Crystal; Theory; Remark; n-type Schottky barrier [eV]; p-type Schottky barrier [eV]
ScPt (110)/As2O5 (101) interface; r2SCAN+rVV10 with HSE06 band edges; this method failed a lab check: a barrier's change between two metals on one substrate; 0.19; 3.60
YP (100)/Ag2ZnSiS4 (010) interface; r2SCAN+rVV10 with HSE06 band edges; this method failed a lab check: a barrier's change between two metals on one substrate; 1.40; 1.58
TaRu (110)/Al4C3 (0001) interface; r2SCAN+rVV10 with HSE06 band edges; this method failed a lab check: a barrier's change between two metals on one substrate; 0.408; 1.73
RhGe on O-terminated diamond(111); r2SCAN with HSE06 band edges; this method failed its lab check; 4.09; 1.21